First-principles data

At the DFT (r2SCAN) level, Mg₂Pt₂Al intermetallic [Immm] shows a unit cell volume of 172.5 Å³, a number of atoms in the cell of 10 and a volume per atom of 17.25 Å³.

According to DFT (PBE), γ-lithium orthophosphate has a unit cell volume (32 atoms) of 323.4 Å³.

According to r2SCAN+rVV10, AcBaO₂Br [I4mm] has a unit cell volume of 246.9 Å³ and a number of atoms in the cell of 10.

At the HSE06+D3(BJ) level, Ba2GeI6 [R-3m] shows a cell volume V (hexagonal axes, Z = 3) of 1165 Å³ and a volume per atom of 43.13 Å³.

According to DFT (r2SCAN), YZr2VO8 [I-42m] has a conventional cell volume (Z = 2) of 281.0 Å³ and a volume per atom of 11.71 Å³.

At the r2SCAN+rVV10 level, PbMg₂Cl₆ (lead magnesium chloride) [P3̄1m] shows a volume of the unit cell of 228.8 Å³, a number of atoms in the cell of 9 and a volume per atom of 25.42 Å³.

At the DFT (LDA) level, 2H-copper(I) gallium oxide [P6₃/mmc] shows a unit cell volume (Z = 2) of 85.84 Å³.

According to hybrid DFT (HSE06), Nb3MoCo3 [P6mm] has a volume of the conventional unit cell of 97.48 Å³ and a number of atoms in the cell of 7.

According to DFT (r2SCAN), tripotassium orthovanadate [I4̄2m] has a volume of the conventional unit cell (Z = 2) of 321.4 Å³.

According to DFT (PBEsol), LaRuGe (lanthanum ruthenium germanide) [P4/nmm] has a unit cell volume (6 atoms) of 128.4 Å³.

At the DFT (PBE) level, spinel In₂MnO₄ shows a conventional cell volume (Z = 8) of 759.4 Å³.

According to DFT (r2SCAN), Ba₃PtO₆ (barium platinum oxide) [C2/m] has a cell volume V (Z = 2) of 337.2 Å³.

At the r2SCAN+U level, Co₂Mn₄O₁₁ (cobalt manganese oxide) [P1̄] shows a conventional cell volume (34 atoms) of 310.1 Å³ and a volume per atom of 9.120 Å³.

According to r2SCAN+rVV10, C₁₄H₁₄N₄O₄Zn [Cc] has a unit cell volume (148 atoms) of 1493 Å³ and a volume per atom of 10.09 Å³.

At the r2SCAN+rVV10 level, C₁₉H₁₃N [P1̄] shows a unit-cell volume of 600.6 Å³ and a number of atoms in the cell of 66.

According to DFT (r2SCAN), TaOsP [P-62m] has a unit cell volume of 128.7 Å³ and a number of atoms in the cell of 9.

According to GFN1-xTB (tight binding), CSi₃ [P3m1] has a unit cell volume (8 atoms) of 130.4 Å³.

At the DFT (PBEsol) level, NaAuRe₂O₈ (sodium gold rhenium oxide) [I4̄] shows a unit cell volume of 328.1 Å³ and a number of formula units Z of 2.

According to PET-OMAD-S+D3(BJ) (machine-learned potential), elemental sulfur [P3₂21] (remark: doubtful: it relaxed to a cell whose proportions differ from the given one's by over 8%) has a volume of the conventional unit cell (3 atoms) of 60.90 Å³ and a volume per atom of 20.30 Å³.

According to PET-OMat-S (machine-learned potential), gallium mononitride [P6̄m2] has a conventional cell volume of 20.57 Å³, a number of formula units Z of 1 and a volume per atom of 10.29 Å³.

At the DFT (LDA) level, SiGe [Pmma] shows a volume of the conventional unit cell of 82.41 Å³, a number of formula units Z of 2 and a volume per atom of 20.60 Å³.

At the DFT (r2SCAN) level, Mg₂Ir₂Ge₃ (magnesium iridium germanide) [C2/m] shows a unit cell volume (Z = 2) of 235.3 Å³ and a volume per atom of 16.81 Å³.

At the r2SCAN+rVV10 level, CsGdZnSe₃ (cesium gadolinium zinc selenide) [Cmcm] shows a cell volume V of 721.4 Å³, a number of atoms in the cell of 24 and a volume per atom of 30.06 Å³.

At the DFT (PBEsol) level, AlAgSTe [Cc] shows a volume of the conventional unit cell (Z = 4) of 397.8 Å³.

At the DFT (r2SCAN) level, MgTaNi₂ intermetallic [P4/mmm] shows a volume of the conventional unit cell (4 atoms) of 59.21 Å³.

According to DFT (r2SCAN), GeGa₂Se₂Te₂ [I4̄m2] has a cell volume V (Z = 2) of 345.3 Å³ and a volume per atom of 24.66 Å³.

According to DFT (PBE), rock-salt lithium chloride [Fm3̄m] has a unit cell volume (Z = 4) of 136.6 Å³ and a volume per atom of 17.07 Å³.

According to DFT (PBE), SiSn [Pm] has a unit cell volume of 222.5 Å³, a number of atoms in the cell of 8 and a volume per atom of 27.81 Å³.

At the DFT (PBEsol) level, LaLuFe₂O₆ (lanthanum lutetium iron oxide) [R32] shows a cell volume V (hexagonal axes, 30 atoms) of 322.3 Å³.

At the DFT (r2SCAN) level, RbTaMoO6 [P41] shows a unit cell volume (36 atoms) of 564.8 Å³.

According to EAM (force field), hcp zirconium has a volume of the conventional unit cell of 46.84 Å³, a number of atoms in the cell of 2 and a volume per atom of 23.42 Å³.

According to DFT (r2SCAN), Ho₃Pd₈Sb₄ (holmium palladium antimonide) [Pm3̄m] has a cell volume V of 290.7 Å³ and a number of formula units Z of 1.